Calculated properties

Crystal; Space group; Method; Result
W2MgBa3O9; C2, monoclinic; r2SCAN+U; "stiffness coefficient c44 77.4 GPa; stiffness coefficient c55 70.7 GPa; stiffness coefficient c66 73.0 GPa; stiffness coefficient c15 9.4 GPa; stiffness coefficient c25 -7.9 GPa; stiffness coefficient c35 9.7 GPa"
Ca3SbP; Pnma; r2SCAN+rVV10; "stiffness coefficient c11 76.9 GPa; stiffness coefficient c12 27.3 GPa; stiffness coefficient c13 34.5 GPa; stiffness coefficient c22 71.4 GPa; stiffness coefficient c23 25.7 GPa; stiffness coefficient c33 64.3 GPa"
Al2Pd8Ge; C2/m, monoclinic; r2SCAN meta-GGA; "stiffness coefficient c44 51.2 GPa; stiffness coefficient c55 27.7 GPa; stiffness coefficient c66 44.7 GPa; stiffness coefficient c15 -17.4 GPa; stiffness coefficient c25 11.2 GPa; stiffness coefficient c35 2.7 GPa"
ordered BaTe0.5Se1.5; Immm, orthorhombic; r2SCAN+rVV10; "stiffness coefficient c11 52.7 GPa; stiffness coefficient c12 18.6 GPa; stiffness coefficient c13 16.8 GPa; stiffness coefficient c22 120 GPa; stiffness coefficient c23 16.4 GPa; stiffness coefficient c33 111 GPa"
NbMo4; C2/m; r2SCAN meta-GGA; "stiffness coefficient c11 386 GPa; stiffness coefficient c12 181 GPa; stiffness coefficient c13 195 GPa; stiffness coefficient c22 393 GPa; stiffness coefficient c23 186 GPa; stiffness coefficient c33 370 GPa"
AgCu2La2; Cmmm, orthorhombic; r2SCAN meta-GGA; "stiffness coefficient c44 16.4 GPa; stiffness coefficient c55 25.7 GPa; stiffness coefficient c66 17.1 GPa"
C15H11ClO; P-1, triclinic; r2SCAN+rVV10; "stiffness coefficient c11 21.6 GPa; stiffness coefficient c12 9.7 GPa; stiffness coefficient c13 5.5 GPa; stiffness coefficient c22 14.3 GPa; stiffness coefficient c23 9.0 GPa; stiffness coefficient c33 35.4 GPa"
Zr6C5; C2/c, monoclinic; r2SCAN meta-GGA; "stiffness coefficient c44 150 GPa; stiffness coefficient c55 149 GPa; stiffness coefficient c66 147 GPa; stiffness coefficient c15 10.1 GPa; stiffness coefficient c25 -7.7 GPa; stiffness coefficient c35 0.3 GPa"